Calculated properties

r²SCAN predicts that Ga9Ir2La3 (space group Immm, No. 71) has a Ga 4s orbital occupancy per atom of 1.0, a Ga 4s-band center vs. EF (occupied states) of -6.82 eV, a Ga 4p orbital occupancy per atom of 2.0 and a Ga 4p-band center vs. EF (occupied states) of -3.33 eV.
r²SCAN gives CSnTiZr (space group P-3m1, No. 164) a Sn 5p orbital occupancy per atom of 2.8, a Sn 5p-band center vs. EF (occupied states) of -3.23 eV, a C 2p orbital occupancy per atom of 3.3 and a C 2p-band center vs. EF (occupied states) of -3.50 eV.
r²SCAN predicts that BaCm(PO4)2 (space group C2/c) has a Ba 5p orbital occupancy per atom of 6.0, a Ba 5p-band center vs. EF (occupied states) of -10.24 eV, a number of electrons in occupied 6d states per curium atom of 1.2, a Cm 6d band centre vs. EF (occupied states) of -3.66 eV, a number of electrons in occupied 5f states per curium atom of 6.9 and a Cm 5f band centre vs. EF (occupied states) of -1.47 eV.
r²SCAN predicts that Ca2Cu (space group C2/m, No. 12) has a Cu 3d orbital occupancy per atom of 9.9 and a Cu 3d-band center vs. EF (occupied states) of -3.11 eV.
r²SCAN predicts that Al5RhV (space group P4/mmm, No. 123) has a V 3d orbital occupancy per atom of 4.1, a V 3d-band center vs. EF (occupied states) of -1.65 eV, a Rh 4d orbital occupancy per atom of 8.6, a Rh 4d-band center vs. EF (occupied states) of -3.60 eV, an Al 3p orbital occupancy per atom of 2.2 and an Al 3p-band center vs. EF (occupied states) of -3.95 eV.
r²SCAN predicts that Nd2Pd3Ge5 (space group Ibam) has a Nd 5d orbital occupancy per atom of 2.2, a Nd 5d-band center vs. EF (occupied states) of -2.78 eV, a Pd 4d orbital occupancy per atom of 9.2, a Pd 4d-band center vs. EF (occupied states) of -4.05 eV, a Ge 4s orbital occupancy per atom of 1.4 and a Ge 4s-band center vs. EF (occupied states) of -9.03 eV.
r2SCAN+rVV10 gives PPdSr5 (space group P21/m, No. 11) a Pd 4d orbital occupancy per atom of 9.7, a Pd 4d-band center vs. EF (occupied states) of -2.76 eV, a P 3p orbital occupancy per atom of 5.0 and a P 3p-band center vs. EF (occupied states) of -2.18 eV.
r2SCAN+rVV10 gives ZrI2 (space group Pmn21) a Zr 4d orbital occupancy per atom of 3.2, a zirconium 4d band centre (filled states only, valence band top at zero) of -2.24 eV, an I 5p orbital occupancy per atom of 5.2 and an iodine 5p band centre (filled states only, valence band top at zero) of -4.18 eV.
r2SCAN+U predicts that Cs2Np3O8(SeO3)2 (space group P-1) has a Cs 5p orbital occupancy per atom of 6.0, a cesium 5p band centre (filled states only, valence band top at zero) of -6.38 eV, a Np 6d orbital occupancy per atom of 1.6, a neptunium 6d band centre (filled states only, valence band top at zero) of -3.43 eV, a Np 5f orbital occupancy per atom of 3.7 and a neptunium 5f band centre (filled states only, valence band top at zero) of -1.53 eV.
r²SCAN gives Al2O6SiZn (space group C2/c, No. 15) an O 2p orbital occupancy per atom of 5.3 and an oxygen 2p band centre (filled states only, valence band top at zero) of -2.44 eV.
r²SCAN gives Ag5Au4Ga (space group P-1, No. 2) a Ga 4p orbital occupancy per atom of 2.5 and a Ga 4p-band center vs. EF (occupied states) of -3.82 eV.
r2SCAN+rVV10 gives C12H19Cl3O3Si2 (space group P-1, No. 2) a H 1s orbital occupancy per atom of 0.6, a hydrogen 1s band centre (filled states only, valence band top at zero) of -5.15 eV, a Si 3p orbital occupancy per atom of 1.4, a silicon 3p band centre (filled states only, valence band top at zero) of -4.22 eV, a C 2p orbital occupancy per atom of 3.0 and a carbon 2p band centre (filled states only, valence band top at zero) of -4.93 eV.
r2SCAN+rVV10 predicts that C18H14N2 (space group Pc, No. 7) has a C 2p orbital occupancy per atom of 2.8, a carbon 2p band centre (filled states only, valence band top at zero) of -4.74 eV, a H 1s orbital occupancy per atom of 0.7, a hydrogen 1s band centre (filled states only, valence band top at zero) of -5.82 eV, a N 2p orbital occupancy per atom of 3.7 and a nitrogen 2p band centre (filled states only, valence band top at zero) of -4.89 eV.
r²SCAN gives sillenite Bi12O20Ti an O 2p orbital occupancy per atom of 5.0 and an oxygen 2p band centre (filled states only, valence band top at zero) of -2.32 eV.
r2SCAN+rVV10 gives C11H15N3O2 (space group C2/c, No. 15) a N 2p orbital occupancy per atom of 3.2 and a nitrogen 2p band centre (filled states only, valence band top at zero) of -4.32 eV.
r²SCAN predicts that Au5Ni2Pd5 (space group C2/m, No. 12) has a Ni 3d orbital occupancy per atom of 8.7, a Ni 3d-band center vs. EF (occupied states) of -2.10 eV, a Pd 4d orbital occupancy per atom of 9.4, a Pd 4d-band center vs. EF (occupied states) of -2.31 eV, an Au 5d orbital occupancy per atom of 9.7 and an Au 5d-band center vs. EF (occupied states) of -4.29 eV.